Formula & System & Functional & E(+/0) - E$_{VBM}$ [eV] & E$_{CBM}$ - E(+/0) [eV] \\
\hline
ilmenite-type CaSnO$_3$ & lanthanum substitutional on calcium & r2SCAN with HSE06 band edges & 4.74 & 0.05 \\